First-principles data

Crystal, Symmetry, Method, Result
In3BP3As, Amm2, optB86b-vdW, volume of the unit cell 362.7 Å³; number of atoms in the cell 16
Ge2SeS, P4/mmm, r2SCAN+rVV10, volume of the unit cell (4 atoms) 82.95 Å³; volume per atom 20.74 Å³
farringtonite-type Co₃(PO₄)₂, -, r2SCAN+U, volume of the unit cell 320.3 Å³; number of atoms in the cell 26; volume per atom 12.32 Å³
TaNbGe2As6, P2/m, r2SCAN+rVV10, volume of the unit cell 1627 Å³; number of formula units Z 8; volume per atom 20.34 Å³
BaCaMo₂O₈, I4̄, GGA-PBEsol, volume of the unit cell (24 atoms) 351.3 Å³; volume per atom 14.64 Å³
CuPt-ordered GaP₀.₅As₀.₅, -, SevenNet-0 (machine-learned potential), volume of the unit cell (hexagonal axes) 266.3 Å³; number of atoms in the cell 12
Ca₃Fe₂W₂O₁₂, Pm, PBE+U, volume of the unit cell 235.2 Å³; number of formula units Z 1
Tl₂PbSe₂, P3̄m1, HSE06+D3, volume of the unit cell 149.0 Å³; number of formula units Z 1
Zr₂CN, C2/m, PET-MAD-S 1.6 (machine-learned potential), volume of the unit cell (16 atoms) 201.8 Å³
Ti, Im3̄m, GFN1-xTB (tight binding), volume of the unit cell 35.60 Å³; number of atoms in the cell 2
ZrPdSi, F-43m, LDA, volume of the unit cell 215.4 Å³; number of formula units Z 4
InScO3, R3c, GGA-PBEsol, "volume of the unit cell (hexagonal axes, 30 atoms) 366.0 Å³"